First-principles data

W4Al2CN in P-3m1
functional: r²SCAN
lowest Γ-point phonon frequency excluding acoustic modes (imaginary reported as negative): 29.60 cm-1

CdPdF6 in R-3
functional: GGA-PBEsol
lowest Γ-point phonon frequency excluding acoustic modes (imaginary reported as negative): 115.2 cm-1

Ta3NbC2 in P3m1
functional: GGA-PBEsol
lowest Γ-point phonon frequency excluding acoustic modes (imaginary reported as negative): 73.03 cm-1

Hf2TaC2N in P-3m1
functional: SevenNet-l3i5 (machine-learned potential)
lowest Γ-point phonon frequency excluding acoustic modes (imaginary reported as negative): 84.22 cm-1

InAg2Sb in P-6m2
functional: PET-MAD-S 1.6 (machine-learned potential)
lowest Γ-point phonon frequency excluding acoustic modes (imaginary reported as negative): 60.57 cm-1

In2BAsSb2 in P3m1
functional: GGA-PBE
lowest Γ-point phonon frequency excluding acoustic modes (imaginary reported as negative): 30.79 cm-1

α-Ti in P63/mmc, at 6 GPa
functional: PET-MAD-S 1.6 (machine-learned potential)
lowest Γ-point phonon frequency excluding acoustic modes (imaginary reported as negative): 109.2 cm-1

TiAgIrAl in F-43m
functional: LDA
lowest Γ-point phonon frequency excluding acoustic modes (imaginary reported as negative): 89.24 cm-1

TiTa2NbGe4 in I-4m2
functional: PET-OMAD-S (machine-learned potential)
lowest Γ-point phonon frequency excluding acoustic modes (imaginary reported as negative): -103.5 cm-1

alpha-Mg, at 2 GPa
functional: LDA
lowest Γ-point phonon frequency excluding acoustic modes (imaginary reported as negative): 139.4 cm-1

CdCl2 in R-3m, +1.6% uniaxial strain along [11-20]
functional: PBE+D3(BJ)
lowest Γ-point phonon frequency excluding acoustic modes (imaginary reported as negative): 125.0 cm-1
orientation-averaged phonon thermal conductivity at 300 K: 2.173 W/(m K)
κ_L perpendicular to c at 300 K: 2.833 W/(m K)
lattice thermal conductivity κ_L along c at 300 K: 0.853 W/(m K)
κ_l,avg (300 K, no isotope scattering): 2.187 W/(m K)

chalcopyrite CuGaTe2
functional: PET-OMAD-S (machine-learned potential)
lowest Γ-point phonon frequency excluding acoustic modes (imaginary reported as negative): 50.02 cm-1